Simulation summary

At the DFT-r2SCAN level, trigonal platinum chromium rhodium oxide PtCrRhO6 (P-31c, no. 163) shows a zz component of the O electric-field-gradient tensor in its principal axis system of -9.96 ×10²¹ V/m², an asymmetry parameter of the electric field gradient at O of 0.98, a modulus of the oxygen nuclear quadrupole coupling e²Qq/h of 6.17 MHz and a highest ν_NQR(O) of 1.64 MHz.
At the DFT-r2SCAN level, Ca2[B3O4(OH)4]Cl (P21/c) shows a zz component of the Cl electric-field-gradient tensor in its principal axis system of -3.38 ×10²¹ V/m², an asymmetry parameter of the electric field gradient at Cl of 0.49, a modulus of the chlorine nuclear quadrupole coupling e²Qq/h of 6.68 MHz and a highest ν_NQR(Cl) of 3.47 MHz.
According to r2SCAN+rVV10, trigonal NiTeSe (P3m1, no. 156) has a zz component of the Ni electric-field-gradient tensor in its principal axis system of 1.21 ×10²¹ V/m², an asymmetry parameter of the electric field gradient at Ni of 0.00, a modulus of the nickel nuclear quadrupole coupling e²Qq/h of 4.75 MHz, a highest ν_NQR(Ni) of 2.38 MHz, a zz component of the Te electric-field-gradient tensor in its principal axis system of 5.66 ×10²¹ V/m² and an asymmetry parameter of the electric field gradient at Te of 0.00.
At the r2SCAN+rVV10 level, monoclinic ZrH2I2Br2 (C2/m, no. 12) shows a zz component of the Zr electric-field-gradient tensor in its principal axis system of -16.3 ×10²¹ V/m², an asymmetry parameter of the electric field gradient at Zr of 0.09, a modulus of the zirconium nuclear quadrupole coupling e²Qq/h of 69.2 MHz, a highest ν_NQR(Zr) of 20.7 MHz, a zz component of the H electric-field-gradient tensor in its principal axis system of 3.19 ×10²¹ V/m² and an asymmetry parameter of the electric field gradient at H of 0.01.